Simulation summary

V5Sb4 (I4/m) | r²SCAN | net magnetic moment μ: 0.64 μB per atom
Sc4SrO6 (Cmcm) | r²SCAN | modulus of rigidity (G): 86 GPa | Young's modulus E: 219 GPa
Cu10MgO26P6 (P-1) | r2SCAN+U | energy above hull (E_hull): 34 meV per atom | mass density: 4.26 g/cm^3
Sn3O4 (P21/c), iridium incorporated on the tin sublattice (Ir(Sn)) (6-fold site), 1/12 substitution | DD-RSH-CAM | calculated energy gap between occupied and unoccupied states: 2.111 eV | total spin moment per cell: 1 Bohr magnetons | largest local magnetic moment (spin contribution): 0.646 Bohr magnetons